{"compound": "SrMnPtO₆", "space_group": "P312", "method": "r²SCAN", "C11 [GPa]": 221, "C12 [GPa]": 116, "C13 [GPa]": 63.2, "C33 [GPa]": 112, "C44 [GPa]": 40.5, "C15 [GPa]": -16.4}
{"compound": "BaSrPdF₆", "space_group": "Aea2", "method": "r²SCAN", "C44 [GPa]": 20.7, "C55 [GPa]": 20.1, "C66 [GPa]": 27.3}
{"compound": "Ni₃PdSi₄", "space_group": "Pmm2", "method": "r²SCAN", "C11 [GPa]": 220, "C12 [GPa]": 174, "C13 [GPa]": 128, "C22 [GPa]": 184, "C23 [GPa]": 129, "C33 [GPa]": 396}
{"compound": "YPd", "space_group": "Pnma", "method": "r²SCAN", "C11 [GPa]": 107, "C12 [GPa]": 77.5, "C13 [GPa]": 62.2, "C22 [GPa]": 126, "C23 [GPa]": 87.5, "C33 [GPa]": 131}
{"compound": "NbVB", "space_group": "I4/mmm", "method": "r²SCAN", "C11 [GPa]": 368, "C12 [GPa]": 247, "C13 [GPa]": 107, "C33 [GPa]": 533, "C44 [GPa]": 152, "C66 [GPa]": 183}
{"compound": "CNAS (Ca₃Al₃NbSi₂O₁₄)", "method": "r²SCAN", "C11 [GPa]": 163, "C12 [GPa]": 73.7, "C13 [GPa]": 80.1, "C33 [GPa]": 240, "C44 [GPa]": 50.4, "C14 [GPa]": -1.7}
{"compound": "Ba₂Rh₂GeSi", "space_group": "P4mm", "method": "r2SCAN+rVV10", "C11 [GPa]": 107, "C12 [GPa]": 36.3, "C13 [GPa]": 14.7, "C33 [GPa]": 29.8, "C44 [GPa]": 9.2, "C66 [GPa]": 59.4}
{"compound": "PdIn₆Bi₂", "space_group": "P-62m", "method": "r2SCAN+rVV10", "remark": "elastically unstable", "C11 [GPa]": 58.7, "C12 [GPa]": 70.2, "C13 [GPa]": 41.2, "C33 [GPa]": 68.4, "C44 [GPa]": 14.2}
{"compound": "C8H14O4", "space_group": "P1", "method": "r2SCAN+rVV10", "C24 [GPa]": 1.7, "C25 [GPa]": 5.7, "C26 [GPa]": 1.7, "C34 [GPa]": 4.2, "C35 [GPa]": 4.2, "C36 [GPa]": 6.3}
{"compound": "TiCoGe", "space_group": "P-62m", "method": "r²SCAN", "C11 [GPa]": 303, "C12 [GPa]": 104, "C13 [GPa]": 140, "C33 [GPa]": 189, "C44 [GPa]": 114}
{"compound": "Sr₂CoF₆", "space_group": "P2₁/c", "method": "r2SCAN+U", "C46 [GPa]": 2.0}
{"compound": "CrV₂Te₆", "space_group": "C2/m", "method": "r2SCAN+rVV10", "C46 [GPa]": 9.7}
{"compound": "Ni₂IrTe₆", "space_group": "P-31m", "method": "r2SCAN+rVV10", "C11 [GPa]": 140, "C12 [GPa]": 55.8, "C13 [GPa]": 27.1, "C33 [GPa]": 50.3, "C44 [GPa]": 15.6, "C15 [GPa]": 5.0}
{"compound": "YZrRu2", "space_group": "P4/mmm", "method": "r²SCAN", "C11 [GPa]": 295, "C12 [GPa]": 84.4, "C13 [GPa]": 85.1, "C33 [GPa]": 275, "C44 [GPa]": 54.3, "C66 [GPa]": 54.3}
{"compound": "Ba₂Ti₆O₁₁N₂", "space_group": "Cm", "method": "r²SCAN", "C11 [GPa]": 182, "C12 [GPa]": 111, "C13 [GPa]": 83.5, "C22 [GPa]": 309, "C23 [GPa]": 92.8, "C33 [GPa]": 278}
{"compound": "Ca₃FeN₃", "space_group": "Cmcm", "method": "r²SCAN", "C11 [GPa]": 173, "C12 [GPa]": 54.1, "C13 [GPa]": 51.3, "C22 [GPa]": 179, "C23 [GPa]": 44.0, "C33 [GPa]": 195}
{"compound": "CaYRh4", "space_group": "F-43m", "method": "r²SCAN", "C11 [GPa]": 216, "C12 [GPa]": 121, "C44 [GPa]": 73.8}
{"compound": "C₉H₁₂N₂O₂S", "space_group": "P2₁", "method": "r2SCAN+rVV10", "C46 [GPa]": -1.6}
{"compound": "Ba₈RhPdPt₂", "space_group": "Cmmm", "method": "r²SCAN", "C11 [GPa]": 42.3, "C12 [GPa]": 11.6, "C13 [GPa]": 17.3, "C22 [GPa]": 39.0, "C23 [GPa]": 18.2, "C33 [GPa]": 39.4}
{"compound": "Bi₂InO₄F", "space_group": "C2/m", "method": "r²SCAN", "remark": "elastically unstable", "C46 [GPa]": 32.8}
{"compound": "Ba₂YInSe₅", "space_group": "Cmc2₁", "method": "r2SCAN+rVV10", "C44 [GPa]": 20.2, "C55 [GPa]": 33.8, "C66 [GPa]": 25.7}
{"compound": "Sr₂AlGeAs", "space_group": "P2₁/m", "method": "r2SCAN+rVV10", "C44 [GPa]": 22.1, "C55 [GPa]": 14.6, "C66 [GPa]": 23.0, "C15 [GPa]": 4.5, "C25 [GPa]": -0.9, "C35 [GPa]": 5.0}
{"compound": "Ti3Si4", "space_group": "Cmcm", "method": "r²SCAN", "C11 [GPa]": 246, "C12 [GPa]": 91.0, "C13 [GPa]": 98.4, "C22 [GPa]": 278, "C23 [GPa]": 74.0, "C33 [GPa]": 231}
{"compound": "CuMgGeO₄", "space_group": "Imma", "method": "r²SCAN", "C44 [GPa]": 95.3, "C55 [GPa]": 88.7, "C66 [GPa]": 27.7}